Calculated properties

Task: estimate the r2SCAN meta-GGA result for Pt2MnAl in No. 123.
Answer: N(E_F) 0.18 per eV per atom

Task: estimate the r2SCAN meta-GGA result for Ca2MgAu4Zn3 in No. 115.
Answer: N(E_F) 0.37 per eV per atom

Task: estimate the r2SCAN meta-GGA result for Sr2Ni5Cu12 in R-3m.
Answer: N(E_F) 0.44 per eV per atom

Task: estimate the r2SCAN meta-GGA result for CrB-type YSi.
Answer: N(E_F) 0.48 per eV per atom

Q: What does r2SCAN meta-GGA give for RbRhUS3 in No. 63?
A: The N(E_F) is 0.33 per eV per atom.

Q: What does r2SCAN meta-GGA give for Pd7ZnSb2As2 in No. 139?
A: The N(E_F) is 0.36 per eV per atom.

Task: estimate the r2SCAN meta-GGA result for SrPd5Sn3 in No. 63.
Answer: N(E_F) 0.44 per eV per atom

Task: estimate the r2SCAN meta-GGA result for Gd3CoAl3Ge2 in No. 189.
Answer: N(E_F) 0.23 per eV per atom